We ran DFT (r2SCAN) on the (20-1) surface of Cu2In2Se3S (C2) (terminated by Cu over S, from the bulk band edges) and found that its surface electron affinity is 5.05 eV.
When MgZrNi2 (Immm) is calculated with PBEsol+DMFT, the calculated band gap is 0.00 eV.